Computed values

optB88-vdW predicts that dinickel phosphide [P-62m, no. 189] has a unit cell volume (Z = 3) of 101.7 Å³.

r2SCAN gives lithium thioantimonate [P-43m, no. 215] a unit-cell volume of 173.2 Å³ and a number of atoms in the cell of 8.

r2SCAN predicts that niobium phosphide [I41md, no. 109] has a conventional cell volume of 127.5 Å³, a number of formula units Z of 4 and a volume per atom of 15.93 Å³.

r2SCAN predicts that Rb2B2Se7 [C2/c, no. 15] has a unit cell volume of 1272 Å³ and a number of atoms in the cell of 44.

PBE predicts that TaRuCoPt [P4mm, no. 99] has a volume of the unit cell (4 atoms) of 58.29 Å³ and a volume per atom of 14.57 Å³.

r2SCAN gives Al4AsSb3 [R3m, no. 160] a cell volume V (hexagonal axes) of 666.6 Å³ and a number of formula units Z of 3.

r2SCAN predicts that W3MoCr4 [P4/mmm] has a volume of the conventional unit cell of 109.1 Å³, a number of atoms in the cell of 8 and a volume per atom of 13.64 Å³.

PBE predicts that Ga4AlP5 [R3m, no. 160] has a unit cell volume (hexagonal axes) of 625.5 Å³ and a number of formula units Z of 3.

r2SCAN0 gives BOF [I4mm] a unit-cell volume (24 atoms) of 1296 Å³.

r2SCAN predicts that Rb2Cu3V2S8 [C2] has a conventional cell volume of 730.2 Å³ and a number of formula units Z of 2.

PET-OMat-S (machine-learned potential) gives Cu3InFe2S6 [C2, no. 5] (remark: not the ground state) a cell volume V (24 atoms) of 462.4 Å³.

r2SCAN predicts that CuCoS2 [P21/m, no. 11] has a unit cell volume (Z = 2) of 128.2 Å³.

HSE06+D3 gives chalcopyrite GaAlN2 a unit-cell volume of 170.1 Å³, a number of formula units Z of 4 and a volume per atom of 10.63 Å³.

r2SCAN predicts that Tc6IrSi [P-6, no. 174] has a unit cell volume (8 atoms) of 111.5 Å³.

PET-MAD-S 1.6 (machine-learned potential) predicts that AgZn4 [C2/m, no. 12] has a unit-cell volume (10 atoms) of 148.3 Å³ and a volume per atom of 14.83 Å³.

r2SCAN predicts that SrMg2As2 [I4/mmm, no. 139] has a volume of the conventional unit cell (Z = 2) of 244.2 Å³.